* BCs3Ge2O7 (space group No. 15): r2SCAN electron occupation of the 2p subshell per boron atom 1.0, B 2p-band center vs. VBM (occupied states) -5.19 eV, electron occupation of the 2p subshell per oxygen atom 5.1, O 2p-band center vs. VBM (occupied states) -2.07 eV